First-principles data

Q: What does r²SCAN give for B3 H1 O5 (P2₁, #4)?
A: The bulk modulus B_0 is 162 GPa.

Q: What does r²SCAN give for Al1 Cu1 Sc1 Zn1 (F4̄3m, #216)?
A: The bulk modulus B_0 is 107 GPa.

Task: estimate the r²SCAN result for As2 Ir1 La2 O2 Zr1 (P4̄m2, #115).
Answer: bulk modulus B_0 95 GPa

Q: What does vdW-DF2 give for hcp Hf (P63/mmc)?
A: The bulk modulus B_0 is 104 GPa.
When it is measured, the bulk modulus is 109 GPa (hcp, polycrystal, 298 K).

Task: estimate the r²SCAN result for Mg1 Sn2 Sr1 Zn1 (P4/nmm, #129).
Answer: bulk modulus B_0 48 GPa

Q: What does GGA-PBEsol give for Au4 In1 La1 Zn1 (I4̄m2, #119)?
A: The bulk modulus B_0 is 115 GPa.

Task: estimate the r²SCAN result for B4 Mn3 Mo1 V2 (Amm2, #38).
Answer: bulk modulus B_0 229 GPa

Task: estimate the r²SCAN result for Ag2 Al4 Ga1 (R3̄m, #166).
Answer: bulk modulus B_0 93 GPa

Task: estimate the PET-OMAD-S (machine-learned potential) result for GaAl2BSb4 (Pm).
Answer: bulk modulus B_0 58 GPa

Q: What does PET-OMat-S (machine-learned potential) give for Cu1 Ni1 Sn4 (R3̄m, #166)?
A: The bulk modulus B_0 is 70 GPa.

Q: What does GGA-PBEsol give for Al5As4Sb (I-4)?
A: The bulk modulus B_0 is 68 GPa.

Task: estimate the r²SCAN result for Ag1 F2 O2 Sr2 (I4/mmm, #139).
Answer: bulk modulus B_0 91 GPa

Q: What does r²SCAN give for Mg1 Pt3 Sc2 (P4/mmm, #123)?
A: The bulk modulus B_0 is 140 GPa.

Q: What does LDA give for Al1 Cu2 Ga1 Se2 Te2 (C2, #5)?
A: The bulk modulus B_0 is 67 GPa.

Q: What does r²SCAN give for Ca2 La1 Pd1 (Cmcm, #63)?
A: The bulk modulus B_0 is 27 GPa.

Task: estimate the PET-OMat-S (machine-learned potential) result for Hf1 Se6 V1 Zr1 (P3m1, #156).
Answer: bulk modulus B_0 21 GPa

Task: estimate the r²SCAN result for NdCuSi (P63/mmc).
Answer: bulk modulus B_0 94 GPa

Q: What does r²SCAN give for Co2 Eu1 Ga3 (Cmcm, #63)?
A: The bulk modulus B_0 is 93 GPa.

Q: What does r²SCAN give for Pt2SbAs (P3m1)?
A: The bulk modulus B_0 is 114 GPa.

Task: estimate the r²SCAN result for B2 O8 Sr4 (P1̄, #2).
Answer: bulk modulus B_0 62 GPa

Task: estimate the r²SCAN result for La1 O12 W4 (Im3̄m, #229).
Answer: bulk modulus B_0 246 GPa

Task: estimate the r²SCAN result for Ga2 Ir1 Ru1 Y1 (I4̄m2, #119).
Answer: bulk modulus B_0 137 GPa

Q: What does SevenNet-l3i5 (machine-learned potential) give for Al1 Co2 Cu2 In1 Ti2 (P4̄m2, #115)?
A: The bulk modulus B_0 is 142 GPa.

Q: What does r²SCAN give for Hf2 Ir1 N1 Zr1 (Cmcm, #63)?
A: The bulk modulus B_0 is 194 GPa.

Task: estimate the GGA-PBEsol result for MgZnGe2O6 (C2/c).
Answer: bulk modulus B_0 103 GPa

Q: What does GGA-PBEsol give for Ge1 Si7 Ta1 W3 (P4mm, #99)?
A: The bulk modulus B_0 is 217 GPa.

Task: estimate the PET-OMat-S (machine-learned potential) result for Al1 Fe5 Si4 (P4/mmm, #123).
Answer: bulk modulus B_0 223 GPa

Q: What does PET-MAD-S 1.6 (machine-learned potential) give for B1 O4 V1 (I4₁/amd, #141)?
A: The bulk modulus B_0 is 258 GPa.

Q: What does r²SCAN give for As1 Cu2 La1 N1 (Cmcm, #63)?
A: The bulk modulus B_0 is 121 GPa.

Task: estimate the r2SCAN+rVV10 result for C₁₀H₁₁BrO (P2₁, #4).
Answer: bulk modulus B_0 11 GPa

Task: estimate the r²SCAN result for Ba3MgPt2O9 (P-3m1).
Answer: bulk modulus B_0 143 GPa

Q: What does GGA-PBEsol give for Ga1 In1 Li2 Se4 (I4̄, #82)?
A: The bulk modulus B_0 is 36 GPa.